DFT results

[r2SCAN+rVV10] trigonal MgBe2N2 (0001)/orthorhombic CaNb2O4 (010): work of separation = 0.375 J/m², shortest distance across = 2.72 Å, interface dipole = -1.79 eV
[r2SCAN+rVV10] Tl (0001)–Ta2C (01−12) (anti-CdI2 type) interface: work of separation = 2.20 J/m², work of adhesion (at most twice the metal's surface energy) = 0.94 J/m², contact angle = 0 degrees, spacing = 1.93 Å
[r2SCAN+rVV10] hexagonal close-packed Lu (10-10)/hexagonal WC (10-10): work of separation = 4.28 J/m², shortest distance across = 2.36 Å, contact potential = -1.82 eV
[r2SCAN+rVV10] TiAl (101)–CaF2 (110) (fluorite type) interface (remark: this method failed a lab check: a work of adhesion's change between two substrates): work of separation = 0.68 J/m², work of adhesion (at most twice the metal's surface energy) = 0.68 J/m², contact angle = 132 degrees
[r2SCAN+rVV10] tetragonal Ta2Se (001)/tetragonal HgCdTe2 (001) [zincblende (100)] (remark: this method failed a lab check: work of separation): work of separation = 0.37 J/m²
[r2SCAN+rVV10] tetragonal NaMgAs (001)/t-HfO2 (001): work of separation = 0.582 J/m², shortest distance across = 2.23 Å, interface dipole = -1.32 eV
[r2SCAN+rVV10] Fm-3m NaBr(100) on Fm-3m CaSe(100): work of separation = 0.714 J/m², shortest distance across = 2.91 Å, interface dipole = -0.402 eV
[r2SCAN+rVV10] cubic GaSb (110)/chalcopyrite AgAlTe2 (110), lattice match 3: work of separation = 0.50 J/m², shortest distance across = 2.45 Å, interface dipole = -0.03 eV
[r2SCAN+rVV10] hexagonal ZnO (11-20)/cubic Ba2MgWO6 (111): work of separation = 1.38 J/m², shortest distance across = 2.04 Å, interface dipole = 3.11 eV
[r2SCAN+rVV10] Fe (110)–Ta2C (0001) (anti-CdI2 type) interface: work of separation = 5.42 J/m², work of adhesion (at most twice the metal's surface energy) = 5.42 J/m², contact angle = 25 degrees, spacing = 2.23 Å
[r2SCAN+rVV10] cubic Nb3Sn (110)/half-Heusler TaRuSb (110) (remark: this method failed a lab check: work of separation): work of separation = 3.94 J/m²
[r2SCAN+rVV10] P3m1 CuScS2(11-20) on Pm-3m SrTiO3(100): work of separation = 1.17 J/m², shortest distance across = 2.01 Å, interface dipole = 0.884 eV
[r2SCAN+rVV10] cubic Si (111)/rhombohedral IrF3 (0001): work of separation = 4.04 J/m², shortest distance across = 1.66 Å
[r2SCAN+rVV10] I-42d CuAlS2(110) on Fd-3m La2Zr2O7(110): work of separation = 0.92 J/m², shortest distance across = 1.75 Å, interface dipole = 1.60 eV
[r2SCAN+rVV10] orthorhombic perovskite BaTiO3 (010)/tetragonal Na2HgO2 (001): work of separation = 0.515 J/m², shortest distance across = 2.21 Å, interface dipole = 1.27 eV
[r2SCAN+rVV10] face-centered cubic Al (111)/hexagonal LiPd (10-11): work of separation = 2.78 J/m², shortest distance across = 2.51 Å, contact potential = 0.318 eV
[r2SCAN+rVV10] Pb (111)–B-terminated Mo2B (001) (CuAl2 type) interface: work of separation = 1.47 J/m², work of adhesion (at most twice the metal's surface energy) = 0.93 J/m², contact angle = 0 degrees, spacing = 2.08 Å
[r2SCAN+rVV10] C2/m TaAs2(20-1) on Cmcm Nb2B3(010): work of separation = 3.46 J/m², shortest distance across = 2.52 Å, contact potential = 0.98 eV
[r2SCAN+rVV10] I4/mmm TiAl3(101) on P-3m1 Ge2As2Te5(0001) (remark: this method failed a lab check: work of separation): work of separation = 1.35 J/m²
[r2SCAN+rVV10] tetragonal Nb3Si2 (100)/fcc Cu (110), lattice match 2: work of separation = 3.65 J/m², shortest distance across = 2.37 Å, contact potential = -1.09 eV
[r2SCAN+rVV10] rhombohedral KPrTe2 (10-14)/cubic GaAs (110): work of separation = 0.342 J/m², shortest distance across = 2.64 Å, interface dipole = -0.715 eV
[r2SCAN+rVV10] hexagonal Al5C3N (0001)/orthorhombic Ge2ON2 (100): work of separation = 1.57 J/m², shortest distance across = 1.76 Å, interface dipole = -3.73 eV
[r2SCAN+rVV10] monoclinic HgCdO2 (11-1)/rhombohedral AlF3 (01-12): work of separation = 0.79 J/m², shortest distance across = 1.84 Å, interface dipole = -2.60 eV
[r2SCAN+rVV10] cubic ZnS (110)/SiC (110) (F-43m): work of separation = 1.63 J/m², shortest distance across = 1.87 Å, interface dipole = -0.43 eV
[r2SCAN+rVV10] P63mc ZnO(11-20) on Pmc21 InGaN2(100) [wurtzite (11-20)], fit 3: work of separation = 3.02 J/m², shortest distance across = 1.98 Å, interface dipole = 0.675 eV
[r2SCAN+rVV10] Cmcm MgTi2O5(110) on Pnma YScO3(110): work of separation = 1.62 J/m², shortest distance across = 1.78 Å, interface dipole = 1.47 eV
[r2SCAN+rVV10] rhombohedral CaSnF6 (01-12)/cubic ZnS (110): work of separation = 0.469 J/m², shortest distance across = 2.11 Å, interface dipole = -0.767 eV
[r2SCAN+rVV10] cubic Ar (110)/monoclinic Cu2SnS3 (010): work of separation = 0.174 J/m², shortest distance across = 3.37 Å, interface dipole = -0.281 eV
[r2SCAN+rVV10] cubic ZnS (111)A/hexagonal Si3N4 (0001): work of separation = 1.85 J/m², shortest distance across = 1.92 Å, interface dipole = -1.71 eV
[r2SCAN+rVV10] cubic antiperovskite Na3OCl (100)/cubic SrTiO3 (100): work of separation = 1.86 J/m², shortest distance across = 1.86 Å, interface dipole = -2.62 eV
[r2SCAN+rVV10] tetragonal Sn (101)/cubic HoTl (110): work of separation = 1.64 J/m², shortest distance across = 2.92 Å, contact potential = 0.336 eV
[r2SCAN+rVV10] hexagonal Ru (10-10)/tetragonal Pb2ZrTiO6 (110) [perovskite (100)] (remark: this method failed a lab check: work of separation): work of separation = 2.06 J/m²